Computed values

C8H7BrO3 [P21/c]
functional: r2SCAN+rVV10
formation enthalpy: -0.33 eV/atom

PtZnSn [F-43m]
functional: DFT (r2SCAN)
L* (CIELAB colour): 88
colour parameter a*: -1
CIELAB b*: 39
chroma (C*ab): 39

Pd₉BiSb₂ [P4/mmm]
functional: DFT (r2SCAN)
nearest-neighbour Pd–Sb distance: 2.82 angstrom
smallest palladium–palladium separation d_min: 2.83 angstrom
nearest-neighbour Pd–Bi distance: 2.87 angstrom

Ca₂Al(OH)₆I·2H₂O [P1]
functional: r2SCAN+rVV10 shifted to the HSE06 gap
long-wavelength index of refraction: 1.62
clamped-ion dielectric permittivity ε(∞): 2.62
refractive index n (λ = 589 nm): 1.64
static electronic birefringence: 0.033
birefringence at a wavelength of 589 nm: 0.034
Abbe value: 43

HfSi₂C₃ [Imm2], (100) slab, 9.6 Å film
functional: hybrid DFT (HSE06)
calculated minimum direct band gap: 1.809 eV

PtF₃ (platinum trifluoride) [R-3]
functional: DFT (r2SCAN)
C11: 59.9 GPa
C12: 23.5 GPa
C13: 40.0 GPa
C33: 69.9 GPa
C44: 32.4 GPa
C14: -14.3 GPa

Zn₂MnTeO₆ [C2/c]
functional: r2SCAN+U shifted to the HSE06 gap
calculated energy difference ΔE (absorption onset minus band gap): 1.19 eV
direct-transition absorption onset at α = 10 × 10⁴ cm⁻¹: 4.16 eV
direct absorption coefficient at 589 nm: 0.092 per μm
η_max of an ideal 0.5 μm thick solar cell (direct transitions only): 7.0 %

PtPdZn₄ [C2/m], (100) slab, 16.2 Å film
functional: DFT-PBEsol
vacuum work function: 3.97 eV

Ag₄Sn [R-3m]
functional: DFT (r2SCAN)
formation enthalpy: 0.10 eV/atom

FeTi₂O₅ (ferrous dititanate) [P-1], substitutional N on the O site (next to 2 Fe and 2 Ti), 1 in 20
functional: DFT (r2SCAN)
substitution energy: 3.25 eV

Hg4STe3 [Amm2]
functional: DFT-PBEsol
B0: 44 GPa

rock-salt BaSe [Fm-3m]
functional: AM05
B0: 38 GPa
experimental value: bulk modulus 43 GPa (high-pressure x-ray diffraction)